DFT results

1. AgCsTe2 [I4/mmm]: r²SCAN+rVV10 cell volume 562.9 Å³, number of formula units Z 4
2. GdMgAlO4 [Pmc21]: r²SCAN cell volume 289.2 Å³, number of atoms in the cell 28, volume per atom 10.33 Å³
3. CrTa2 [I4/mmm]: r²SCAN+rVV10 cell volume 94.08 Å³, number of formula units Z 2, volume per atom 15.68 Å³
4. ZrHf2S2Se4 [C2/m]: r²SCAN+D3(BJ) cell volume (18 atoms) 440.1 Å³
5. BiPb2ScO6 [Fm-3m]: LDA cell volume (Z = 4) 549.7 Å³, volume per atom 13.74 Å³
6. Zn2PdY3 [P-3m1]: r²SCAN cell volume (6 atoms) 132.9 Å³, volume per atom 22.15 Å³
7. CdN2 [I4/mmm]: GGA-PBEsol (remark: doubtful) cell volume (6 atoms) 344.4 Å³
8. ordered SrZnIn0.5Ga2.5 [C2]: r²SCAN+SOC cell volume (20 atoms) 427.4 Å³
9. V2In2O7 [C2/m]: r²SCAN cell volume 292.9 Å³, number of atoms in the cell 22
10. SnMgAs2 [R3m]: MACE-MPA-0 (machine-learned potential) cell volume (hexagonal axes) 344.3 Å³, number of formula units Z 3
11. AgLi4F5 [R-3m]: r²SCAN cell volume (hexagonal axes, Z = 3) 273.6 Å³, volume per atom 9.120 Å³
12. PtCuLiI6 [C2]: r²SCAN+rVV10 cell volume (Z = 2) 553.1 Å³, volume per atom 30.73 Å³
13. SnSi2C [R3m]: HSE03 cell volume (hexagonal axes, Z = 3) 215.2 Å³
14. BiAuCa [F-43m]: r²SCAN+rVV10 cell volume 323.8 Å³, number of atoms in the cell 12
15. Zn3Ti2Si [P63/mmc]: r²SCAN cell volume (12 atoms) 173.9 Å³
16. TiMgN2 [R-3m]: B3PW91 cell volume (hexagonal axes, Z = 3) 116.7 Å³
17. Sc3Ga5BAl3N12 [P31m]: GGA-PBEsol cell volume (24 atoms) 270.8 Å³
18. Bi4Mo2O13 [P1]: r²SCAN+rVV10 cell volume (Z = 1) 273.8 Å³
19. C4H5O3F3 [P-1]: r²SCAN+rVV10 cell volume 280.2 Å³, number of formula units Z 2, volume per atom 9.340 Å³
20. TcZr15O32 [P1]: r²SCAN cell volume (48 atoms) 565.0 Å³
21. Y3ScAl2N6 [Pmmm]: PET-MAD-S 1.6 (machine-learned potential) cell volume 148.7 Å³, number of atoms in the cell 12
22. V2Al3 [C2/m]: HSE cell volume 142.5 Å³, number of formula units Z 2
23. MoLaO4 [P21/c]: r²SCAN cell volume (24 atoms) 321.4 Å³
24. La2SSe2 [P-6m2]: PET-MAD-S 1.6 (machine-learned potential) cell volume (5 atoms) 173.9 Å³